First-principles data

Calculations on the cubic indium phosphide (100)/cubic cadmium sulfide (100) interface, coincidence cell 2 with r2SCAN+rVV10 yield a closest atomic contact across the interface of 2.50 Å.
Calculations on the fcc cobalt (111)/cubic magnesium germanide (111) interface with r2SCAN+rVV10 yield a minimum distance across the interface d_min of 2.56 Å and an interfacial dipole of 2.06 eV.